DFT results

## triclinic RbAg2ZrBr8 (P-1)
r2SCAN+rVV10 results
distance to the convex hull: 51 meV atom⁻¹
atomization energy per atom: 3.21 eV/atom
DOS at the Fermi level: 0.19 per eV per atom
bare Sommerfeld coefficient: 5.5 mJ/(mol K²)
volumetric mass density: 4.58 g/cm³

## tetragonal Sr2Pd3AgSb4 (P-4m2)
DFT-r2SCAN results
distance to the convex hull: 13 meV atom⁻¹
atomization energy per atom: 3.65 eV/atom
DOS at the Fermi level: 0.38 per eV per atom
bare Sommerfeld coefficient: 8.9 mJ/(mol K²)
volumetric mass density: 7.53 g/cm³
E_form (SOC): -0.747 eV/atom

## rhombohedral Zr2WAl3 (R-3m)
DFT-r2SCAN results
distance to the convex hull: 61 meV atom⁻¹
atomization energy per atom: 5.45 eV/atom
DOS at the Fermi level: 0.68 per eV per atom
bare Sommerfeld coefficient: 9.66 mJ/(mol K²)
volumetric mass density: 6.92 g/cm³
E_form (SOC): -0.424 eV/atom

## cubic YMnRh2 (Fm-3m)
DFT-r2SCAN results
distance to the convex hull: 31 meV atom⁻¹
atomization energy per atom: 5.18 eV/atom
DOS at the Fermi level: 0.45 per eV per atom
bare Sommerfeld coefficient: 4.28 mJ/(mol K²)
volumetric mass density: 8.58 g/cm³